First-principles data

crystal & symmetry & theory & result \\
\hline
AgSmS2 & R-3m & GGA-PBEsol & volume of the conventional unit cell (hexagonal axes) 246.3 Å³; number of atoms in the cell 12 \\
Rb6GeBr8 & R-3 & r2SCAN+rVV10 & unit cell volume (hexagonal axes) 1655 Å³; number of formula units Z 3; volume per atom 36.77 Å³ \\